First-principles data

Formula, Space group, Case, Method, Lowest zone-center optical phonon frequency (negative if imaginary) [1/cm]
CdZnS2, P-4m2, "+1.6% uniaxial strain along [001], other dimensions held", GGA-PBEsol, 68.65
MgY₃C, "Pm3̄m, no. 221", -, vdW-DF-cx, 109.3